Computed values

Calculations on La₂Mg₄RuIr (Amm2, no. 38) with DFT-r2SCAN yield a shortest La–Ru bond length of 2.40 angstrom, a shortest Mg–Ru bond length of 2.75 angstrom, a shortest La–Ir bond length of 2.77 angstrom and a shortest Mg–Ir bond length of 2.77 angstrom. With DFT-r2SCAN, we obtain for Hf vacancy in amorphous HfO2 (mean over sites, Fermi level at the valence band's top, against hcp Hf) (remark: the same calculation in HSE06 failed its lab check; a learned potential made the glass) an E_f (q = -2) of 14.78 eV, an E_f (q = -3) of 16.31 eV and an E_f (q = -4) of 17.34 eV. With r²SCAN with HSE06 band edges, we obtain for O vacancy in Sr3CaHf4O12 (Pm) (site 1b at 0.07 0.5 0.51, in the growth that favours it most) (remark: further charges may be stable) a defect formation energy of the +2 charge state for EF at the valence band edge of -6.87 eV, a defect formation energy of the +1 charge state for EF at the valence band edge of -3.29 eV and a defect formation energy of the 0 charge state for EF at the valence band edge of 1.25 eV. With r²SCAN+rVV10, we obtain for Ba3HfNb4O15 (P4bm) a net spin moment of 0.00 μB/atom. With DFT-r2SCAN, we obtain for a NiGe/InAlP₂ (001) Schottky contact an interface energy per unit area of 0.992 J/m². With r²SCAN+rVV10 with HSE06 band edges, we obtain for P_Si in Ba₁₃Sn₈Si₆As₂₂ (I4̄2m, no. 121) (4d site at (0, 0.5, 0.25)) (remark: further charges may be stable) an E(−1/+1) - E_VBM of 1.06 eV and an E_CBM - E(−1/+1) of 0.11 eV. Experimentally, NiWO4 (wolframite, P2/c) has a band gap of 2.97 eV. With DFT-HSE06, we obtain for nickel(II) tungstate (P2₁/c, no. 14) a computed electronic band gap of 1.73 eV. With r²SCAN+U, we obtain for Ca₆VO₈ (I4/mmm, no. 139) a net spin moment of 0.07 μB/atom. Calculations on bismuth iodide (P3̄1m, no. 162) with r²SCAN+rVV10 yield a computed monolayer energy gap of 2.91 eV, a computed monolayer direct band gap of 3.06 eV and a computed monolayer band gap with spin-orbit coupling of 1.73 eV. With DFT-r2SCAN, we obtain for CePu3P4 (Cmmm) a saturation magnetization of 0.96 T and a degree of spin polarisation at the Fermi energy of 89 %. Calculations on Cs₂EuI₄ (I4/mmm, no. 139) with r²SCAN+rVV10 yield an energy above the hull (EAH) of 47 meV per atom, a cohesive energy (E_coh) of 3.19 eV atom⁻¹, a theoretical density of 4.13 g/cm3 and an energy of formation including the spin-orbit interaction of -1.776 eV atom⁻¹. With DFT-r2SCAN, we obtain for TaMnIrAl (F-43m) a G-modulus of 143 GPa, a modulus of elasticity of 360 GPa, a Poisson's coefficient ν of 0.26, a theoretical density of 13.5 g/cm3, a bulk modulus under hydrostatic loading of 253 GPa and an elastic anisotropy index Aᵁ of 0.01. Calculations on SrCeMoN₄ (P2₁/m, no. 11) with DFT-r2SCAN yield an energy above the hull (EAH) of 76 meV per atom, a cohesive energy (E_coh) of 5.45 eV atom⁻¹ and a theoretical density of 5.28 g/cm3. Calculations on α-O (C2/m) (-1.5% biaxial strain in the (100) plane) with DFT (LDA) yield a volume of 14.9 Å³ per atom. Calculations on Ba₃Ge₂N₂ (P2₁/m, no. 11) with r²SCAN with spin–orbit coupling (remark: The undoped crystal's own electrons and holes change the coefficient by 10 μV/K or more up to 10²¹ per cm³ at 300 K, up to 10²¹ at 600 K and up to 10²¹ at 900 K, and the second set's often at heavier doping and lower temperature too. Those values, of which some even have their sign reversed, hang on the overlap, and on giving electrons and holes the same relaxation time. r2SCAN can close a real gap. HSE06 gives these bands no gap) yield a 300 K intrinsic carrier concentration of 3.3e+21 cm^-3, a 600 K intrinsic carrier concentration of 3.3e+21 cm^-3 and a 900 K intrinsic carrier concentration of 3.3e+21 cm^-3. With DFT-r2SCAN, we obtain for melilite-type Sr₂ZnGe₂OS₆ (at T = 600 K) a phononic part of the thermal conductivity of 1.1 W/m·K, a lattice contribution to thermal conductivity in the isotopically pure limit of 1.1 W/m·K, a polycrystalline lattice thermal conductivity (100 nm grain size) of 0.88 W/m·K, a lattice thermal diffusivity αL of 0.61 mm²/s, a CV per unit volume of 1.74 MJ/(m³ K) and a heat-capacity-weighted relative anharmonic linewidth (% of phonon frequency) of 5.5.